r2SCAN+rVV10 run on S4Sc2Zn thiospinel finished: unit-cell volume (56 atoms) = 1144 Å³, volume per atom = 20.42 Å³
rVV10 run on PtTe4V (space group P-3m1, no. 164) finished: unit-cell volume = 162.6 Å³, number of atoms in the cell = 6
MACE-MPA-0 (machine-learned potential) run on Al3Ir2Y (space group P6/mmm, no. 191) finished: unit-cell volume = 104.4 Å³, number of atoms in the cell = 6
DFT-PBEsol run on BaMnO6Os (space group P-31m, no. 162) finished: unit-cell volume (18 atoms) = 254.3 Å³